First-principles data

Formula & Symmetry & Functional & Calculated E_gap [eV] \\
\hline
Zr2AuZn & Cmmm & DFT (r2SCAN) & 0.00 \\